First-principles data

Calculations on F-43m ScNiSb(110) on I-42d CuGaS2(110) with r²SCAN+rVV10 yield a work of separation per unit area of 1.38 J/m2, a shortest nearest-neighbour distance across the interface of 2.25 Å and an interface dipole (ID) of -1.09 eV.

Calculations on Cmcm CrB(111) on F-43m ZnS(110) with r²SCAN+rVV10 (remark: this method failed a lab check: work of separation) yield a work of separation per unit area of 1.04 J/m2.

Calculations on the PtSe$_{2}$ (0001)/CeO$_{2}$ (111) interface with r²SCAN+rVV10 (remark: this method failed a lab check: work of separation) yield a work of separation per unit area of 0.56 J/m2.

With r²SCAN+rVV10, we obtain for Fddd TiGe2(010) on P-3m1 BaMg2P2(0001) (remark: this method failed a lab check: work of separation) a work of separation per unit area of 0.927 J/m2.

With r²SCAN+rVV10, we obtain for the Hf (10$\bar{1}$1)/ZrSiO$_{4}$ (100) interface (remark: this method failed a lab check: work of separation) a work of separation per unit area of 1.92 J/m2.

Calculations on the rhombohedral InSe (0001)/NaHoS$_{2}$ (0001) interface with r²SCAN+rVV10 yield a work of separation per unit area of 0.297 J/m2, a shortest nearest-neighbour distance across the interface of 3.16 Å and an interface dipole (ID) of 0.770 eV.

Calculations on the FeAl$_{3}$Si$_{2}$ (110)/rhombohedral Al$_{2}$O$_{3}$ (0001) interface with r²SCAN+rVV10 (remark: this method failed a lab check: work of separation) yield a work of separation per unit area of 1.82 J/m2.

Calculations on the CaHCl (001)/NaCl (100) interface with r²SCAN+rVV10 yield a work of separation per unit area of 0.455 J/m2, a shortest nearest-neighbour distance across the interface of 2.66 Å and an interface dipole (ID) of 0.595 eV.

Calculations on the WN (0001)/YB$_{6}$ (111) interface with r²SCAN+rVV10 yield a work of separation per unit area of 5.50 J/m2, a shortest nearest-neighbour distance across the interface of 2.27 Å and an interfacial contact potential of 0.98 eV.

Calculations on the TaO$_{2}$ (100)/WS$_{2}$ (0001) interface with r²SCAN+rVV10 (remark: this method failed a lab check: work of separation) yield a work of separation per unit area of 0.282 J/m2.

Calculations on the IrO$_{2}$ (100)/NbRuSb (110) interface with r²SCAN+rVV10 (remark: this method failed a lab check: work of separation) yield a work of separation per unit area of 3.48 J/m2.

With r²SCAN+rVV10, we obtain for the BaF$_{2}$ (111)/GaSb (111)A interface, coincidence cell 2 a work of separation per unit area of 0.645 J/m2, a shortest nearest-neighbour distance across the interface of 2.09 Å and an interface dipole (ID) of -1.19 eV.

Calculations on Fm-3m K2SiF6(111) on Fm-3m KI(110) with r²SCAN+rVV10 yield a work of separation per unit area of 0.20 J/m2, a shortest nearest-neighbour distance across the interface of 2.77 Å and an interface dipole (ID) of -0.72 eV.

Calculations on Na(110) on ZrO2(210) (polar orthorhombic hafnia structure) with r²SCAN+rVV10 (remark: this method failed a lab check: a work of adhesion's change between two substrates) yield an interface separation energy of 0.90 J/m2, a min(W$_{sep}$, 2γ_metal) of 0.53 J/m2 and a contact angle (CA) of 0 deg.

With r²SCAN+rVV10, we obtain for P4/mmm TaRu(110) on P42/mnm GeO2(101) (remark: this method failed a lab check: work of separation) a work of separation per unit area of 3.84 J/m2.

With r²SCAN+rVV10, we obtain for the Ti (10$\bar{1}$0)/NbO$_{2}$ (100) interface (remark: this method failed a lab check: work of separation) a work of separation per unit area of 4.00 J/m2.

Calculations on the TbAs (100)/PaAs (100) interface with r²SCAN+rVV10 yield a work of separation per unit area of 2.20 J/m2, a shortest nearest-neighbour distance across the interface of 2.88 Å and an interfacial contact potential of 0.674 eV.

Calculations on Hf (0001) deposited on CaF$_{2}$ (110) (fluorite type) with r²SCAN+rVV10 (remark: this method failed a lab check: a work of adhesion's change between two substrates) yield an interface separation energy of 0.890 J/m2, a min(W$_{sep}$, 2γ_metal) of 0.893 J/m2 and a contact angle (CA) of 126 deg.

With r²SCAN+rVV10, we obtain for the Nb (110)/AlN (10$\bar{1}$0) interface (remark: this method failed a lab check: work of separation) a work of separation per unit area of 2.74 J/m2.

Calculations on the YSF (0001)/hexagonal MoTe$_{2}$ (0001) interface with r²SCAN+rVV10 yield a work of separation per unit area of 0.260 J/m2, a shortest nearest-neighbour distance across the interface of 3.25 Å and an interface dipole (ID) of 0.711 eV.

With r²SCAN+rVV10, we obtain for the Th$_{2}$N$_{2}$Te (103)/HfSe$_{3}$ (10$\bar{1}$) interface a work of separation per unit area of 0.84 J/m2, a shortest nearest-neighbour distance across the interface of 2.14 Å and an interface dipole (ID) of -1.30 eV.

Calculations on P63mc ZnO(11-20) on R-3 MgTiO3(01-12) with r²SCAN+rVV10 yield a work of separation per unit area of 2.36 J/m2, a shortest nearest-neighbour distance across the interface of 1.94 Å and an interface dipole (ID) of 0.161 eV.

With r²SCAN+rVV10, we obtain for the AlSb (100)/ScNiSb (100) interface, coincidence cell 3 a work of separation per unit area of 2.19 J/m2, a shortest nearest-neighbour distance across the interface of 2.53 Å and an interface dipole (ID) of 0.970 eV.

Calculations on the RuTe$_{2}$ (110)/HfS$_{3}$ (001) interface with r²SCAN+rVV10 yield a work of separation per unit area of 0.28 J/m2, a shortest nearest-neighbour distance across the interface of 3.40 Å and an interface dipole (ID) of -0.02 eV.